Computed values

Calculations on Nb3MnC (Cmcm) with PBEsol yield a calculated density of 8.27 g/cm^3, an energy relative to competing phases of 68 meV atom⁻¹ and a DOS(EF) of 0.52 per eV per atom. Calculations on L12 HfIr3 with r2SCAN yield a calculated density of 20.52 g/cm^3, an energy relative to competing phases of -132 meV atom⁻¹, an E_coh per atom of 7.80 eV/atom and a DOS(EF) of 0.65 per eV per atom.